First-principles data

Q: What does DFT-HSE06 give for Hf2SnC MAX phase (P63/mmc)?
A: The volume of the conventional unit cell is 138.6 Å³, the number of atoms in the cell is 8 and the volume per atom is 17.33 Å³.

Q: What does DFT-r2SCAN give for monoclinic BiYK2Te4 (P2/m)?
A: The cell volume V is 292.3 Å³, the number of formula units Z is 1 and the volume per atom is 36.54 Å³.

Task: estimate the MACE-MPA-0 (machine-learned potential) result for rhombohedral Bi2NiSiO6 (R3).
Answer: conventional cell volume (hexagonal axes, Z = 3) 348.1 Å³

Task: estimate the DFT-r2SCAN result for hexagonal Al2Zr (P6/mmm).
Answer: unit cell volume 53.80 Å³ and number of atoms in the cell 3

Q: What does DFT-r2SCAN give for orthorhombic Al5Ag5Ba2 (Cmmm)?
A: The volume of the unit cell (Z = 2) is 520.8 Å³ and the volume per atom is 21.70 Å³.

Task: estimate the r2SCAN-L result for tetragonal Cu3RuTi4 (P4mm).
Answer: unit-cell volume (8 atoms) 116.1 Å³

Task: estimate the DFT-PBE result for monoclinic Co17Y2C (C2/m).
Answer: volume of the conventional unit cell 490.8 Å³, number of formula units Z 2 and volume per atom 12.27 Å³

Q: What does DFT-r2SCAN give for tetragonal Al2TeS2 (I4_1md)?
A: The unit cell volume (20 atoms) is 515.4 Å³.

Q: What does DFT-r2SCAN give for hexagonal Ni4NdCa3 (P-6m2)?
A: The conventional cell volume is 197.7 Å³ and the number of formula units Z is 1.

Task: estimate the AM05 result for Pd (Fm-3m).
Answer: cell volume V (4 atoms) 58.26 Å³ and volume per atom 14.57 Å³

Q: What does DFT-PBEsol give for tetragonal InAu2Y (I4/mmm)?
A: The unit cell volume is 163.2 Å³ and the number of atoms in the cell is 8.

Task: estimate the r2SCAN+rVV10 result for triclinic Zn3Mg2O8H8Br6 (P-1).
Answer: unit cell volume 385.0 Å³, number of formula units Z 1 and volume per atom 14.26 Å³

Task: estimate the DFT-r2SCAN result for orthorhombic RuHfGe2 (Pbam).
Answer: cell volume V (48 atoms) 773.3 Å³ and volume per atom 16.11 Å³

Q: What does DFT-r2SCAN give for MgHfAs2 (R-3m)?
A: The unit cell volume (hexagonal axes, 12 atoms) is 246.4 Å³.

Q: What does DFT-r2SCAN give for orthorhombic SnCdSb2 (Pmn2_1)?
A: The unit cell volume (8 atoms) is 281.8 Å³.

Task: estimate the DFT-r2SCAN result for ScTiAg4Al2 (P4/mmm).
Answer: cell volume (8 atoms) 136.0 Å³ and volume per atom 17.00 Å³

Q: What does PET-OMat-S (machine-learned potential) give for tetragonal CuHfZr (P4/nmm)?
A: The conventional cell volume is 114.3 Å³ and the number of atoms in the cell is 6.

Task: estimate the PET-OMat-S (machine-learned potential) result for InGa2SbAs2 (Cm).
Answer: unit cell volume 332.1 Å³ and number of formula units Z 2

Task: estimate the DFT-r2SCAN result for V3Si5P (C2).
Answer: volume of the conventional unit cell 222.5 Å³ and number of formula units Z 2

Q: What does DFT-PBEsol give for orthorhombic Zn2Pt2AgLa (Cccm)?
A: The volume of the unit cell (24 atoms) is 433.1 Å³.

Task: estimate the DFT-HSE06 result for tetragonal MoAl2O6 (P4_2/mnm).
Answer: volume of the conventional unit cell (Z = 2) 171.5 Å³

Q: What does r2SCAN+rVV10 give for KNaVSe3 (C2/c)?
A: The cell volume is 645.4 Å³ and the number of atoms in the cell is 24.

Q: What does DFT-PBEsol give for tetragonal LaB2C2 (P4/mbm)?
A: The conventional cell volume is 113.3 Å³ and the number of formula units Z is 2.

Task: estimate the DFT-PBEsol result for Li2MgZnAs2 (P-4m2).
Answer: unit cell volume (6 atoms) 109.2 Å³

Task: estimate the r2SCAN+U result for orthorhombic CoK2O3 (Cmcm).
Answer: cell volume V (Z = 4) 431.0 Å³

Q: What does DFT-r2SCAN give for tetragonal Ru5WSc2B2 (P4/mbm)?
A: The unit cell volume (20 atoms) is 267.4 Å³ and the volume per atom is 13.37 Å³.

Task: estimate the HISS result for Rb3NbSeSTe2 (Cm).
Answer: conventional cell volume (Z = 2) 638.3 Å³

Q: What does DFT-r2SCAN give for Zn9Mn9N17 (P3m1)?
A: The volume of the conventional unit cell is 352.8 Å³ and the number of formula units Z is 1.

Task: estimate the DFT-r2SCAN result for Cu3TaSe3S (R3m).
Answer: cell volume V (hexagonal axes, 24 atoms) 534.4 Å³ and volume per atom 22.27 Å³

Q: What does PET-OMat-S+D3(BJ) (machine-learned potential) give for rock-salt ScN (Fm-3m)?
A: The unit cell volume (8 atoms) is 89.77 Å³.

Q: What does DFT-r2SCAN give for Ba3ZnNp2O9 (P-3m1)?
A: The cell volume V (15 atoms) is 232.2 Å³.

Q: What does r2SCAN+U give for trigonal TiFeSbO6 (P-31c)?
A: The unit cell volume (Z = 2) is 195.1 Å³.